DFT results

At the SOGGA11 level, TiCu2Ga in F-43m shows a unit cell volume (Z = 4) of 233.0 Å³ and a volume per atom of 14.56 Å³.
According to r²SCAN, Ca₇Ni₁₃ in #63 has a volume of the unit cell of 1258 Å³, a number of formula units Z of 4 and a volume per atom of 15.73 Å³.
At the rev-vdW-DF2 level, γ-gallium selenide shows a conventional cell volume (hexagonal axes, 12 atoms) of 298.7 Å³.
According to PBEsol, B1 silver chloride has a volume of the unit cell (Z = 4) of 161.4 Å³.